## I4/mmm MoSi2(101) on Pbcn Mo2C(101)
r2SCAN+rVV10 results
interfacial work of separation: 3.93 J/m^2
shortest nearest-neighbor distance across the interface: 1.94 Å
Φ(MoSi2) − Φ(Mo2C): 1.03 eV